First-principles data

Formula & Space group & Functional & Result \\
\hline
Cu2LaSb2 & P4/nmm & r²SCAN+rVV10 & unit cell volume 216.4 Å³; number of formula units Z 2; volume per atom 21.64 Å³ \\
B3Nb & C2/c & r2SCAN & unit cell volume 276.8 Å³; number of atoms in the cell 32 \\
L12 PtNi3 & Pm-3m & r2SCAN & unit cell volume (4 atoms) 47.55 Å³ \\
β-indium monochloride & Cmcm & PBE & unit cell volume 250.7 Å³; number of formula units Z 4; volume per atom 31.34 Å³ \\